* alpha-AuTi, evaluated at temperature T = 300 K: r²SCAN median free path ℓ of the phonons that carry heat 58 nm, median group velocity of heat-carrying phonons 1.9 km s⁻¹, median lifetime of the phonons responsible for heat conduction 29 ps
* 3R-MoSeS (R3m), Se vacancy: r²SCAN+rVV10 with HSE06 band edges emission FWHM at 300 K for hole capture in charge state -1 0.16 eV
* zirconium iron boride (Zr2Fe5B4) (Fmmm, #69): r²SCAN log-log slope of magnetic moment versus volume 1.97, bulk modulus of elasticity 182 GPa
* RbCsGeCl4 (I4mm, #107), uniaxial [110] strain of +1%: r²SCAN frequency of the lowest Γ-point optical mode (negative values denote imaginary frequencies) -119.6 cm^-1
* AlCuCOCl4 (P-1, #2): r²SCAN+rVV10 and r²SCAN conduction-band Fröhlich electron–phonon coupling constant 8.89, hole Fröhlich coupling constant 13.6, average ħω_LO 26 meV
* TiCs2Cl4Br2 (C2/m, #12): PBEsol frequency of the lowest Γ-point optical mode (negative values denote imaginary frequencies) 35.57 cm^-1, direction-averaged optical dielectric constant 3.735, directionally averaged long-wavelength refractive index 1.933
* ordered InSe0.75S0.25 (R3m, #160): HSE06+D3(BJ) (remark: without LO-TO splitting) highest-frequency Γ mode without LO–TO splitting 277 cm^-1
* In5P2Bi3 (I-4m2): HSE06 N(E) within ~0.2 eV of E_F 0.035 states/eV per atom